r2SCAN gives LaRuIn in #62 a La 5d PDOS per atom integrated over occupied states of 2.2, a centroid of the occupied La 5d PDOS (E_F = 0) of -2.14 eV, a La 4f PDOS per atom integrated over occupied states of 0.2, a centroid of the occupied La 4f PDOS (E_F = 0) of -1.22 eV, a Ru 4d PDOS per atom integrated over occupied states of 7.5 and a centroid of the occupied Ru 4d PDOS (E_F = 0) of -1.54 eV.
r2SCAN predicts that CrFe₂GaN in #12 has a Ga 4p PDOS per atom integrated over occupied states of 2.6, a centroid of the occupied Ga 4p PDOS (E_F = 0) of -3.51 eV, a N 2p PDOS per atom integrated over occupied states of 4.3 and a centroid of the occupied N 2p PDOS (E_F = 0) of -6.73 eV.
r2SCAN gives Mg₁₄GaSi in #187 a Ga 4s PDOS per atom integrated over occupied states of 1.8, a centroid of the occupied Ga 4s PDOS (E_F = 0) of -6.05 eV, a Ga 4p PDOS per atom integrated over occupied states of 3.5, a centroid of the occupied Ga 4p PDOS (E_F = 0) of -2.66 eV, a Si 3p PDOS per atom integrated over occupied states of 4.0 and a centroid of the occupied Si 3p PDOS (E_F = 0) of -2.78 eV.
r2SCAN predicts that SrCoIn₅ in #123 has a Co 3d PDOS per atom integrated over occupied states of 7.9, a centroid of the occupied Co 3d PDOS (E_F = 0) of -1.54 eV, an In 5s PDOS per atom integrated over occupied states of 1.2, a centroid of the occupied In 5s PDOS (E_F = 0) of -5.29 eV, an In 5p PDOS per atom integrated over occupied states of 2.1 and a centroid of the occupied In 5p PDOS (E_F = 0) of -2.77 eV.
r²SCAN+rVV10 predicts that C₂H₆GaI₃Se in #14 has a Se 4p PDOS per atom integrated over occupied states of 3.8, an I 5p PDOS per atom integrated over occupied states of 5.3 and a band center ε_5p − E_VBM of occupied I states of -1.09 eV.
r²SCAN+U predicts that V2OF5 in P1 has a V 3d PDOS per atom integrated over occupied states of 2.9, a band center ε_3d − E_VBM of occupied V states of -3.14 eV, an O 2p PDOS per atom integrated over occupied states of 4.6, a band center ε_2p − E_VBM of occupied O states of -3.91 eV, a F 2p PDOS per atom integrated over occupied states of 5.6 and a band center ε_2p − E_VBM of occupied F states of -4.96 eV.
r2SCAN predicts that YNi₂As₂ in #139 has an Y 4d PDOS per atom integrated over occupied states of 2.2, a centroid of the occupied Y 4d PDOS (E_F = 0) of -3.28 eV, a Ni 3d PDOS per atom integrated over occupied states of 8.9, a centroid of the occupied Ni 3d PDOS (E_F = 0) of -2.25 eV, an As 4s PDOS per atom integrated over occupied states of 1.6 and a centroid of the occupied As 4s PDOS (E_F = 0) of -12.58 eV.
r²SCAN+rVV10 predicts that Ba₃Ag₂Zn₂Sb₄ in #164 has a Sb 5s PDOS per atom integrated over occupied states of 1.8, a centroid of the occupied Sb 5s PDOS (E_F = 0) of -9.39 eV, a Sb 5p PDOS per atom integrated over occupied states of 4.6 and a centroid of the occupied Sb 5p PDOS (E_F = 0) of -2.36 eV.
r²SCAN+rVV10 gives Sr2P2Se6 in R-3 a P 3p PDOS per atom integrated over occupied states of 3.0, a Se 4p PDOS per atom integrated over occupied states of 4.7 and a band center ε_4p − E_VBM of occupied Se states of -1.86 eV.
r2SCAN predicts that Pr₈B₇Cl₇ in #2 has a Pr 5d PDOS per atom integrated over occupied states of 2.0, a centroid of the occupied Pr 5d PDOS (E_F = 0) of -2.77 eV, a B 2p PDOS per atom integrated over occupied states of 2.4, a centroid of the occupied B 2p PDOS (E_F = 0) of -3.42 eV, a Cl 3p PDOS per atom integrated over occupied states of 5.4 and a centroid of the occupied Cl 3p PDOS (E_F = 0) of -6.02 eV.
r2SCAN predicts that Hf₃RhPd₂Ga₃ in #174 has a Ga 4s PDOS per atom integrated over occupied states of 1.1, a centroid of the occupied Ga 4s PDOS (E_F = 0) of -7.08 eV, a Ga 4p PDOS per atom integrated over occupied states of 2.4 and a centroid of the occupied Ga 4p PDOS (E_F = 0) of -3.09 eV.
r2SCAN gives double perovskite Sr₂ScTaO₆ in #14 a Sc 3d PDOS per atom integrated over occupied states of 1.2, a band center ε_3d − E_VBM of occupied Sc states of -2.39 eV, a Ta 5d PDOS per atom integrated over occupied states of 2.4, a band center ε_5d − E_VBM of occupied Ta states of -3.32 eV, an O 2p PDOS per atom integrated over occupied states of 5.1 and a band center ε_2p − E_VBM of occupied O states of -1.78 eV.
r²SCAN+rVV10 gives cubic caesium lead iodide a Cs 5p PDOS per atom integrated over occupied states of 6.0, a band center ε_5p − E_VBM of occupied Cs states of -8.61 eV, a Pb 6s PDOS per atom integrated over occupied states of 1.9, a band center ε_6s − E_VBM of occupied Pb states of -7.52 eV, a Pb 6p PDOS per atom integrated over occupied states of 1.7 and an I 5p PDOS per atom integrated over occupied states of 5.4.
r2SCAN gives HfNb₂Ru₅B₂ in #65 a Hf 5d PDOS per atom integrated over occupied states of 2.8, a centroid of the occupied Hf 5d PDOS (E_F = 0) of -2.90 eV, a Nb 4d PDOS per atom integrated over occupied states of 4.0, a centroid of the occupied Nb 4d PDOS (E_F = 0) of -3.02 eV, a Ru 4d PDOS per atom integrated over occupied states of 7.2 and a centroid of the occupied Ru 4d PDOS (E_F = 0) of -3.06 eV.
r2SCAN predicts that Sr2ZnZrS5 in Cmc21 has a Zn 3d PDOS per atom integrated over occupied states of 10, a band center ε_3d − E_VBM of occupied Zn states of -6.08 eV, a Zr 4d PDOS per atom integrated over occupied states of 2.6, a S 3p PDOS per atom integrated over occupied states of 5.1 and a band center ε_3p − E_VBM of occupied S states of -2.06 eV.
r²SCAN+rVV10 predicts that Ba₂ZnSbTe₅ in #36 has a Sb 5p PDOS per atom integrated over occupied states of 2.8, a Te 5s PDOS per atom integrated over occupied states of 1.9, a centroid of the occupied Te 5s PDOS (E_F = 0) of -10.68 eV, a Te 5p PDOS per atom integrated over occupied states of 4.8 and a centroid of the occupied Te 5p PDOS (E_F = 0) of -2.09 eV.
r²SCAN+U+rVV10 gives Cu(NH3)2CO3 in P21/c a N 2p PDOS per atom integrated over occupied states of 4.4, a band center ε_2p − E_VBM of occupied N states of -5.72 eV, a H 1s PDOS per atom integrated over occupied states of 0.4 and a band center ε_1s − E_VBM of occupied H states of -6.99 eV.
r2SCAN gives Sc₇Ga₃N₂ in #65 a N 2p PDOS per atom integrated over occupied states of 4.2 and a centroid of the occupied N 2p PDOS (E_F = 0) of -4.54 eV.
r2SCAN gives BaRu₂Ga₃ in #63 a Ga 4p PDOS per atom integrated over occupied states of 2.2 and a centroid of the occupied Ga 4p PDOS (E_F = 0) of -2.99 eV.
r2SCAN gives Bi₂OSe₂ in #72 a Bi 6s PDOS per atom integrated over occupied states of 1.9, a band center ε_6s − E_VBM of occupied Bi states of -9.70 eV, a Bi 6p PDOS per atom integrated over occupied states of 1.7, a band center ε_6p − E_VBM of occupied Bi states of -3.23 eV, an O 2p PDOS per atom integrated over occupied states of 4.9 and a band center ε_2p − E_VBM of occupied O states of -3.32 eV.
r2SCAN gives Ti₂Mn₂RhIrSi₂ in #115 an Ir 5d PDOS per atom integrated over occupied states of 8.0, a band center ε_5d − E_VBM of occupied Ir states of -4.26 eV, a Si 3p PDOS per atom integrated over occupied states of 3.0 and a band center ε_3p − E_VBM of occupied Si states of -4.73 eV.
r2SCAN gives Hf₂FePt₉ in #123 a Hf 5d PDOS per atom integrated over occupied states of 2.9, a centroid of the occupied Hf 5d PDOS (E_F = 0) of -4.00 eV, a Fe 3d PDOS per atom integrated over occupied states of 6.3, a centroid of the occupied Fe 3d PDOS (E_F = 0) of -4.44 eV, a Pt 5d PDOS per atom integrated over occupied states of 9.0 and a centroid of the occupied Pt 5d PDOS (E_F = 0) of -3.71 eV.
r²SCAN+rVV10 gives C₂₀H₂₀Cl₂N₂O₄ in #2 a C 2p PDOS per atom integrated over occupied states of 2.6, a band center ε_2p − E_VBM of occupied C states of -5.72 eV, a H 1s PDOS per atom integrated over occupied states of 0.6, a band center ε_1s − E_VBM of occupied H states of -6.11 eV, an O 2p PDOS per atom integrated over occupied states of 4.6 and a band center ε_2p − E_VBM of occupied O states of -3.65 eV.
r2SCAN gives Pr₂Ta₃O₈Se₂ in #58 a Pr 5d PDOS per atom integrated over occupied states of 1.2, a band center ε_5d − E_VBM of occupied Pr states of -4.90 eV, a Ta 5d PDOS per atom integrated over occupied states of 2.6, a band center ε_5d − E_VBM of occupied Ta states of -5.46 eV, an O 2p PDOS per atom integrated over occupied states of 4.9 and a band center ε_2p − E_VBM of occupied O states of -5.15 eV.
r2SCAN gives Nb₂Ru₃Ir₃ in #47 a Nb 4d PDOS per atom integrated over occupied states of 4.1, a centroid of the occupied Nb 4d PDOS (E_F = 0) of -3.14 eV, a Ru 4d PDOS per atom integrated over occupied states of 7.2, a centroid of the occupied Ru 4d PDOS (E_F = 0) of -2.65 eV, an Ir 5d PDOS per atom integrated over occupied states of 7.8 and a centroid of the occupied Ir 5d PDOS (E_F = 0) of -3.35 eV.
r2SCAN gives CaLaAl3O7 in Cmm2 an O 2p PDOS per atom integrated over occupied states of 5.2 and a band center ε_2p − E_VBM of occupied O states of -1.77 eV.
r2SCAN gives Ca2MgPt3Ga4 in P-4m2 a Pt 5d PDOS per atom integrated over occupied states of 9.1, a centroid of the occupied Pt 5d PDOS (E_F = 0) of -3.59 eV, a Ga 4s PDOS per atom integrated over occupied states of 1.3, a centroid of the occupied Ga 4s PDOS (E_F = 0) of -6.71 eV, a Ga 4p PDOS per atom integrated over occupied states of 2.5 and a centroid of the occupied Ga 4p PDOS (E_F = 0) of -3.09 eV.
r²SCAN+rVV10 predicts that C₁₄H₅AsO₅S₂W in #2 has a W 5d PDOS per atom integrated over occupied states of 5.2, a band center ε_5d − E_VBM of occupied W states of -3.08 eV, a H 1s PDOS per atom integrated over occupied states of 0.7, a band center ε_1s − E_VBM of occupied H states of -6.99 eV, a C 2p PDOS per atom integrated over occupied states of 2.6 and a band center ε_2p − E_VBM of occupied C states of -5.71 eV.
r²SCAN+rVV10 predicts that ZnGeF₄ in #2 has a Zn 3d PDOS per atom integrated over occupied states of 9.9, a band center ε_3d − E_VBM of occupied Zn states of -4.08 eV, a Ge 4s PDOS per atom integrated over occupied states of 1.7, a band center ε_4s − E_VBM of occupied Ge states of -3.77 eV, a Ge 4p PDOS per atom integrated over occupied states of 1.0 and a band center ε_4p − E_VBM of occupied Ge states of -3.43 eV.
r²SCAN+rVV10 predicts that FrAuS in #63 has an Au 5d PDOS per atom integrated over occupied states of 9.6, a band center ε_5d − E_VBM of occupied Au states of -3.51 eV, a S 3p PDOS per atom integrated over occupied states of 4.9 and a band center ε_3p − E_VBM of occupied S states of -2.64 eV.
r²SCAN+rVV10 gives C₁₀H₁₆Cu₃N₁₀Zn in #2 a Cu 3d PDOS per atom integrated over occupied states of 9.5, a band center ε_3d − E_VBM of occupied Cu states of -2.16 eV, a Zn 3d PDOS per atom integrated over occupied states of 9.9, a band center ε_3d − E_VBM of occupied Zn states of -6.34 eV, a C 2p PDOS per atom integrated over occupied states of 2.7 and a band center ε_2p − E_VBM of occupied C states of -5.09 eV.
r²SCAN+U gives Ba₇Fe₅Ge₂O₂₀ in #166 a Ba 5p PDOS per atom integrated over occupied states of 5.9, a centroid of the occupied Ba 5p PDOS (E_F = 0) of -11.23 eV, a Fe 3d PDOS per atom integrated over occupied states of 5.7, a centroid of the occupied Fe 3d PDOS (E_F = 0) of -6.02 eV, a Ge 4s PDOS per atom integrated over occupied states of 0.5 and a centroid of the occupied Ge 4s PDOS (E_F = 0) of -7.51 eV.